| Crystal | Symmetry | Case | Functional | γ_(001) for the most stable termination [J/m^2] | Work function Φ of the (001) surface (lowest-energy termination) [eV] |
|---|---|---|---|---|---|
| Ga2Zn2La | I4/mmm | face: (0 0 1) | DFT-r2SCAN | 1.13 | 2.37 |